DFT results

At the r²SCAN+rVV10 level, SiH2Se (space group Pnna, no. 52) shows a Si 3p electron count per atom (filled states) of 2.3, a H 1s electron count per atom (filled states) of 1.1, a VBM-referenced center of mass of the occupied H 1s partial DOS of -4.28 eV, a Se 4p electron count per atom (filled states) of 4.5 and a VBM-referenced center of mass of the occupied Se 4p partial DOS of -2.06 eV.

According to r²SCAN+rVV10, Nb2NiSe5 (space group Cmcm, no. 63) has a Ni 3d electron count per atom (filled states) of 8.7, a mean energy of the filled nickel 3d states measured from the Fermi level of -2.24 eV, a Nb 4d electron count per atom (filled states) of 4.1, a Se 4p electron count per atom (filled states) of 4.3 and a mean energy of the filled selenium 4p states measured from the Fermi level of -3.37 eV.

According to r2SCAN, Lu4Hf3O12 (space group P-1) has an O 2p electron count per atom (filled states) of 4.9 and a VBM-referenced center of mass of the occupied O 2p partial DOS of -2.08 eV.

According to r2SCAN, Ta5B2As (space group I4/mcm, no. 140) has an As 4p electron count per atom (filled states) of 3.5 and a mean energy of the filled arsenic 4p states measured from the Fermi level of -5.59 eV.

At the r²SCAN+rVV10 level, C15H9NO2 (space group P-1) shows a N 2p electron count per atom (filled states) of 3.5 and a VBM-referenced center of mass of the occupied N 2p partial DOS of -3.70 eV.

According to r²SCAN+rVV10, hafnium triiodide (HfI3) (space group P6_3/mcm, no. 193) has a Hf 5d electron count per atom (filled states) of 2.9, an I 5p electron count per atom (filled states) of 5.2 and a mean energy of the filled iodine 5p states measured from the Fermi level of -4.45 eV.

At the r²SCAN+rVV10 level, C13H13OP (space group Pc, no. 7) shows an O 2p electron count per atom (filled states) of 5.0 and a VBM-referenced center of mass of the occupied O 2p partial DOS of -2.14 eV.

At the r2SCAN level, ordered BaIn0.5Al0.5 (space group Imm2, no. 44) shows a Ba 5p electron count per atom (filled states) of 6.0, a mean energy of the filled barium 5p states measured from the Fermi level of -14.30 eV, an In 5s electron count per atom (filled states) of 1.3, a mean energy of the filled indium 5s states measured from the Fermi level of -5.33 eV, an In 5p electron count per atom (filled states) of 2.9 and a mean energy of the filled indium 5p states measured from the Fermi level of -1.53 eV.

According to r2SCAN, NbNi5Pt6 (space group Cmmm, no. 65) has a Nb 4d electron count per atom (filled states) of 4.1, a mean energy of the filled niobium 4d states measured from the Fermi level of -3.85 eV, a Ni 3d electron count per atom (filled states) of 8.8, a mean energy of the filled nickel 3d states measured from the Fermi level of -1.94 eV, a Pt 5d electron count per atom (filled states) of 9.0 and a mean energy of the filled platinum 5d states measured from the Fermi level of -3.92 eV.

At the r2SCAN level, Ba3CeAl2O8 (space group P-3m1, no. 164) shows a Ba 5p electron count per atom (filled states) of 5.9, a VBM-referenced center of mass of the occupied Ba 5p partial DOS of -11.03 eV, a Ce 5d electron count per atom (filled states) of 1.6, a VBM-referenced center of mass of the occupied Ce 5d partial DOS of -3.23 eV, a Ce 4f electron count per atom (filled states) of 0.9 and a VBM-referenced center of mass of the occupied Ce 4f partial DOS of -1.99 eV.

At the r²SCAN+rVV10 level, K2Sc2HfTe6 (space group C2/m, no. 12) shows a Te 5p electron count per atom (filled states) of 4.7 and a VBM-referenced center of mass of the occupied Te 5p partial DOS of -2.37 eV.

According to r2SCAN, La2MnIn8 (space group P4/mmm, no. 123) has a La 5d electron count per atom (filled states) of 2.5, a mean energy of the filled lanthanum 5d states measured from the Fermi level of -2.25 eV, a La 4f electron count per atom (filled states) of 0.1, a mean energy of the filled lanthanum 4f states measured from the Fermi level of -1.17 eV, a Mn 3d electron count per atom (filled states) of 5.6 and a mean energy of the filled manganese 3d states measured from the Fermi level of -3.24 eV.

According to r2SCAN, Y2Ni3RuGe4 (space group P-4m2, no. 115) has a Ge 4s electron count per atom (filled states) of 1.4, a mean energy of the filled germanium 4s states measured from the Fermi level of -9.35 eV, a Ge 4p electron count per atom (filled states) of 3.0 and a mean energy of the filled germanium 4p states measured from the Fermi level of -3.71 eV.

According to r²SCAN+rVV10, Cs2Hg2I4Br2·H2O (space group Pc, no. 7) has a Cs 5p electron count per atom (filled states) of 6.0, a VBM-referenced center of mass of the occupied Cs 5p partial DOS of -6.93 eV, a Hg 5d electron count per atom (filled states) of 10, a VBM-referenced center of mass of the occupied Hg 5d partial DOS of -5.83 eV, an O 2p electron count per atom (filled states) of 5.0 and a VBM-referenced center of mass of the occupied O 2p partial DOS of -4.35 eV.

At the r²SCAN+rVV10 level, C12H32Er2O22 (space group P-1) shows an O 2p electron count per atom (filled states) of 4.8 and a VBM-referenced center of mass of the occupied O 2p partial DOS of -2.80 eV.

At the r2SCAN level, EuAg2 (space group Imma, no. 74) shows a Eu 5d electron count per atom (filled states) of 1.6, a mean energy of the filled europium 5d states measured from the Fermi level of -2.40 eV, a Eu 4f electron count per atom (filled states) of 6.9, a mean energy of the filled europium 4f states measured from the Fermi level of -0.41 eV, an Ag 4d electron count per atom (filled states) of 9.8 and a mean energy of the filled silver 4d states measured from the Fermi level of -5.02 eV.

According to r²SCAN+rVV10, C24H18Cl2N2PdS2 (space group P-1, no. 2) has a N 2p electron count per atom (filled states) of 3.7, a VBM-referenced center of mass of the occupied N 2p partial DOS of -6.72 eV, a H 1s electron count per atom (filled states) of 0.7, a VBM-referenced center of mass of the occupied H 1s partial DOS of -6.61 eV, a Pd 4d electron count per atom (filled states) of 9.0 and a VBM-referenced center of mass of the occupied Pd 4d partial DOS of -2.37 eV.

According to r²SCAN+rVV10, RbYbGaTe3 (space group Cmcm, no. 63) has a Rb 4p electron count per atom (filled states) of 6.0, a mean energy of the filled rubidium 4p states measured from the Fermi level of -12.35 eV, an Yb 5d electron count per atom (filled states) of 1.7, an Yb 4f electron count per atom (filled states) of 13.7, a mean energy of the filled ytterbium 4f states measured from the Fermi level of -0.41 eV and a Ga 4s electron count per atom (filled states) of 1.2.

According to r2SCAN, ordered Hf0.5Ti1.5C (space group P-3m1, no. 164) has a Hf 5d electron count per atom (filled states) of 3.0, a mean energy of the filled hafnium 5d states measured from the Fermi level of -2.36 eV, a Ti 3d electron count per atom (filled states) of 2.8, a mean energy of the filled titanium 3d states measured from the Fermi level of -1.93 eV, a C 2p electron count per atom (filled states) of 3.4 and a mean energy of the filled carbon 2p states measured from the Fermi level of -3.45 eV.

According to r²SCAN+rVV10, C13H10BrN3 (space group P2_1, no. 4) has a C 2p electron count per atom (filled states) of 2.8, a VBM-referenced center of mass of the occupied C 2p partial DOS of -5.23 eV, a H 1s electron count per atom (filled states) of 0.7, a VBM-referenced center of mass of the occupied H 1s partial DOS of -6.02 eV, a N 2p electron count per atom (filled states) of 3.3 and a VBM-referenced center of mass of the occupied N 2p partial DOS of -4.81 eV.

At the r2SCAN level, Cu5InGe (space group P4/mmm) shows a Cu 3d electron count per atom (filled states) of 9.7, a mean energy of the filled copper 3d states measured from the Fermi level of -3.28 eV, an In 5s electron count per atom (filled states) of 1.3, a mean energy of the filled indium 5s states measured from the Fermi level of -6.49 eV, an In 5p electron count per atom (filled states) of 2.9 and a mean energy of the filled indium 5p states measured from the Fermi level of -3.49 eV.

At the r2SCAN level, VMnRu4Si2 (space group R-3m) shows a V 3d electron count per atom (filled states) of 3.7, a mean energy of the filled vanadium 3d states measured from the Fermi level of -3.49 eV, a Mn 3d electron count per atom (filled states) of 5.6, a mean energy of the filled manganese 3d states measured from the Fermi level of -3.03 eV, a Ru 4d electron count per atom (filled states) of 7.5 and a mean energy of the filled ruthenium 4d states measured from the Fermi level of -3.38 eV.

According to r2SCAN, TiTaB4 (space group Immm, no. 71) has a Ti 3d electron count per atom (filled states) of 2.9, a mean energy of the filled titanium 3d states measured from the Fermi level of -3.66 eV, a Ta 5d electron count per atom (filled states) of 3.9, a mean energy of the filled tantalum 5d states measured from the Fermi level of -4.93 eV, a B 2p electron count per atom (filled states) of 2.5 and a mean energy of the filled boron 2p states measured from the Fermi level of -6.22 eV.

At the r²SCAN+U level, RaSrMnAmO6 (space group F-43m, no. 216) shows a Mn 3d electron count per atom (filled states) of 4.8, a VBM-referenced center of mass of the occupied Mn 3d partial DOS of -4.64 eV, an Am 6d electron count per atom (filled states) of 1.6, a VBM-referenced center of mass of the occupied Am 6d partial DOS of -3.86 eV, an Am 5f electron count per atom (filled states) of 5.9 and a VBM-referenced center of mass of the occupied Am 5f partial DOS of -1.63 eV.